Simulation summary

D88 Ti$_{5}$Si$_{3}$, partner: Cu(111) by r2SCAN+rVV10 -> DFT (r2SCAN+rVV10) work of adhesion to the copper (111) surface 3.10 J m-2, r2SCAN+rVV10 wetting ratio with Cu(111) 0.83